- tetragonal MgHf₃ (I4/mmm, #139): DFT (r2SCAN) volume-normalized absorption cross section of a small nanosphere in water (400–700 nm) 16 μm²/μm³, volume-normalized absorption cross section of a small nanosphere in water (700–1350 nm) 4.3 μm²/μm³
- tetragonal BaPtAl (P4/nmm, #129): r2SCAN+rVV10 volume-normalized absorption cross section of a small nanosphere in water (400–700 nm) 27 μm²/μm³, volume-normalized absorption cross section of a small nanosphere in water (700–1350 nm) 4.7 μm²/μm³